Computed values

Within r2SCAN, ZrTiInC [P6̄m2] is found to have a volume of the unit cell of 134.0 Å³, a number of formula units Z of 2 and a volume per atom of 16.75 Å³.
Cu₃AsS₄ [P4̄3m] was studied in HSE06, where its volume of the unit cell (Z = 1) equals 147.4 Å³.
HgRh₂SnSe₄ [P2/m] was studied in r2SCAN, where its volume of the unit cell (8 atoms) equals 169.5 Å³.
Within r2SCAN, CoNi₃Si₈ [Pm3̄m] is found to have a volume of the unit cell of 153.2 Å³ and a number of atoms in the cell of 12.
NiTa₂N₃ [P6₃/mcm] was studied in r2SCAN, where its volume of the unit cell equals 242.6 Å³, its number of formula units Z equals 4 and its volume per atom equals 10.11 Å³.
Hf₃N₂O₃ [Cmcm] was studied in PET-OMat-S (machine-learned potential), where its volume of the unit cell equals 450.2 Å³, its number of atoms in the cell equals 32 and its volume per atom equals 14.07 Å³.
K₂PdPuO₆ [I4/mmm] was studied in r2SCAN, where its volume of the unit cell (20 atoms) equals 303.2 Å³.
Within PET-OMAD-S (machine-learned potential), ZnWSe₄ [P2₁2₁2] is found to have a volume of the unit cell (Z = 2) of 262.4 Å³ and a volume per atom of 21.87 Å³.
GeSe₂O₆ [P2₁/c] was studied in MACE-MPA-0 (machine-learned potential), where its volume of the unit cell equals 267.5 Å³, its number of atoms in the cell equals 18 and its volume per atom equals 14.86 Å³.
Within Stillinger-Weber (force field), Hg2Zn2Se3Te [P-4m2] is found to have a volume of the unit cell of 211.6 Å³ and a number of formula units Z of 1.
Within HSE06, Mg2TiVIr2Zn2 [P-4m2] is found to have a volume of the unit cell (Z = 1) of 117.3 Å³ and a volume per atom of 14.66 Å³.
Within r2SCAN, La2ZnIrO6 [P21/c] is found to have a volume of the unit cell (20 atoms) of 253.2 Å³.
Within r2SCAN, Tl₂Ni₃PdSe₆ [P3̄m1] is found to have a volume of the unit cell of 266.5 Å³, a number of atoms in the cell of 12 and a volume per atom of 22.21 Å³.
CaCdO₂ [P4/mmm] was studied in HSE06, where its volume of the unit cell equals 53.44 Å³ and its number of formula units Z equals 1.
Within r2SCAN, WSe₃ (tungsten triselenide) [P6/mmm] is found to have a volume of the unit cell (Z = 3) of 386.0 Å³.
Within GFN1-xTB (tight binding), In₅NP₄ [I4̄] is found to have a volume of the unit cell of 490.1 Å³, a number of atoms in the cell of 20 and a volume per atom of 24.51 Å³.